Calculated properties

Calculations on CB electrons in SnSe5 (C2/m, No. 12) with HSE06 with spin–orbit coupling yield a Seebeck coefficient α for a doping density of 1e+18/cm³ at 600 K of -518 uV/K, a Seebeck coefficient α for a doping density of 1e+19/cm³ at 600 K of -326 uV/K, a Seebeck coefficient α for a doping density of 1e+20/cm³ at 600 K of -163 uV/K and a Seebeck coefficient α for a doping density of 1e+21/cm³ at 600 K of -53 uV/K. With r2SCAN with spin–orbit coupling, we obtain for CB electrons in Ca4Al2Si2O11 (C2, No. 5) a Seebeck coefficient α for a doping density of 1e+18/cm³ at 600 K of -502 uV/K, a Seebeck coefficient α for a doping density of 1e+19/cm³ at 600 K of -307 uV/K, a Seebeck coefficient α for a doping density of 1e+20/cm³ at 600 K of -134 uV/K and a Seebeck coefficient α for a doping density of 1e+21/cm³ at 600 K of -56 uV/K. Calculations on hole carriers in Ba3P2S8 (P-3m1, No. 164) with r2SCAN with spin–orbit coupling yield a Seebeck coefficient α for a doping density of 1e+18/cm³ at 600 K of 606 uV/K, a Seebeck coefficient α for a doping density of 1e+19/cm³ at 600 K of 409 uV/K, a Seebeck coefficient α for a doping density of 1e+20/cm³ at 600 K of 218 uV/K and a Seebeck coefficient α for a doping density of 1e+21/cm³ at 600 K of 106 uV/K. Calculations on hole carriers in YTeO3(NO3) (Cmce, No. 64) with r2SCAN with spin–orbit coupling yield a Seebeck coefficient α for a doping density of 1e+18/cm³ at 600 K of 732 uV/K, a Seebeck coefficient α for a doping density of 1e+19/cm³ at 600 K of 534 uV/K, a Seebeck coefficient α for a doping density of 1e+20/cm³ at 600 K of 337 uV/K and a Seebeck coefficient α for a doping density of 1e+21/cm³ at 600 K of 149 uV/K.